1. Hf4N3 in No. 166: r²SCAN volume of the unit cell (hexagonal axes) 277.2 Å³, number of atoms in the cell 21
2. K2NiF4-type Sr2CrO4: r²SCAN cell volume (14 atoms) 180.0 Å³
3. YSc2In3N6 in No. 12: PET-OMAD-S (machine-learned potential) cell volume (24 atoms) 298.7 Å³
4. ScTiFe2Si2 in Pmn21: PBE unit cell volume 166.9 Å³, number of formula units Z 2, volume per atom 13.91 Å³
5. Ba2YInTe5 in No. 36: PBEsol conventional cell volume 1258 Å³, number of formula units Z 4, volume per atom 34.95 Å³
6. tantalum metal in No. 229: PBEsol unit cell volume (2 atoms) 35.38 Å³
7. monoclinic AlNbO4 in C2/m: MACE-MPA-0 (machine-learned potential) volume of the unit cell 295.4 Å³, number of atoms in the cell 24, volume per atom 12.31 Å³
8. zinc dibromide in No. 137: HSE06+D3(BJ) unit cell volume (Z = 2) 167.0 Å³
9. C4H3BrN2O in No. 14: r²SCAN+rVV10 cell volume 493.2 Å³, number of atoms in the cell 44, volume per atom 11.21 Å³
10. GST124 in No. 119: LDA volume of the conventional unit cell (Z = 2) 427.5 Å³
11. CoBrCl in No. 33: r²SCAN+U cell volume V (Z = 4) 343.4 Å³, volume per atom 28.62 Å³
12. Y3TeS2 in P-3m1: PET-OMat-S (machine-learned potential) unit cell volume 142.2 Å³, number of formula units Z 1
13. ScAlSi2 in No. 164: N12 unit-cell volume 132.6 Å³, number of formula units Z 2
14. RbTiI3 in Pnma: r²SCAN+rVV10 volume of the unit cell 758.0 Å³, number of formula units Z 4
15. α-manganese(II) selenide in No. 225: r²SCAN (remark: not the ground state) volume of the conventional unit cell 163.6 Å³, number of atoms in the cell 8
16. L12 AuCu3 in No. 221: EAM (force field) cell volume V 52.11 Å³, number of atoms in the cell 4